Calculated properties

Compound & Symmetry & Theory & Remark & Result \\
\hline
ZrCoGa2 & Cmcm & vdW-DF2 & - & unit cell volume (Z = 4) 265.8 Å³ \\
LiZnGa & P63/mmc & r2SCAN & - & cell volume 93.24 Å³; number of atoms in the cell 6; volume per atom 15.54 Å³ \\
Mg2Cd3S3Se2 & Imm2 & AM05 & - & volume of the unit cell 514.9 Å³; number of formula units Z 2 \\
VPd3 & Pm-3m & r2SCAN & - & unit cell volume 58.28 Å³; number of formula units Z 1 \\
ordered Hf0.5Ti0.5Mo & P4/mmm & HSE06 & - & conventional cell volume (4 atoms) 68.60 Å³ \\
tetragonal BaTiO3 & P4mm & r2SCAN & - & unit cell volume (Z = 1) 64.90 Å³ \\
LiCuRuF6 & Pc & r2SCAN & - & cell volume V 202.1 Å³; number of formula units Z 2 \\
TlTi3N2 & P6_3/mmc & r2SCAN & - & conventional cell volume (Z = 2) 154.8 Å³ \\
Cs36TlBr39 & Pmm2 & r2SCAN+rVV10 & - & conventional cell volume 3099 Å³; number of atoms in the cell 76 \\
CrSbS & P2_13 & r2SCAN & - & unit cell volume 241.1 Å³; number of atoms in the cell 12 \\
TiTa2SiC4 & P3m1 & HSEsol & - & volume of the conventional unit cell 100.4 Å³; number of formula units Z 1; volume per atom 12.56 Å³ \\
ordered Mg0.25Hg0.75Se0.75Te0.25 & Amm2 & PET-OMat-S (machine-learned potential) & - & volume of the unit cell 501.6 Å³; number of atoms in the cell 16 \\
K3AgO2 & Ibam & LDA & - & volume of the unit cell 449.3 Å³; number of formula units Z 4; volume per atom 18.72 Å³ \\
In4N3P & Cm & r2SCAN & - & conventional cell volume 285.4 Å³; number of formula units Z 2; volume per atom 17.83 Å³ \\
Mg3SnO & Pm-3m & r2SCAN & - & unit cell volume (Z = 1) 82.04 Å³ \\
R-phase BiFeO3 & - & PBE & not the ground state & unit-cell volume (hexagonal axes, 30 atoms) 372.8 Å³ \\